{"formula": "hexagonal FeGe", "sg": "P6/mmm", "case": "(10-11) surface, ending in half a plane of Fe over Ge", "xc": "r2SCAN", "magnetic moment within the atomic spheres of the uppermost Fe atoms [μ_B]": 2.79}